Simulation summary

[r²SCAN+rVV10] a-SiC₀.₆₁₃ (ρ = 2.430 g/cm³) (remark: a learned potential made the glass): pressure = -6.7 GPa
[DFT (r2SCAN)] BiRhTe (space group P2₁/c, monoclinic): volume = 25 Å³ per atom
[GFN1-xTB (tight binding)] Si₂CN₄ (space group Aea2, orthorhombic), uniaxial strain ε = +1.2% along [100]: lowest optical phonon at the zone centre (negative if imaginary) = 124.1 cm⁻¹
[DFT (r2SCAN)] Ba₃HfIr₂O₉ (space group P6₃/mmc, hexagonal): plasma frequency = 0.26 eV, rms Fermi velocity = 1.03 ×10⁵ m/s, resistivity times mean free path = 838 ×10⁻¹⁶ Ω m², lowest plasma frequency = 0.24 eV, highest plasma frequency = 0.28 eV, resistivity times mean free path along best axis = 791 ×10⁻¹⁶ Ω m²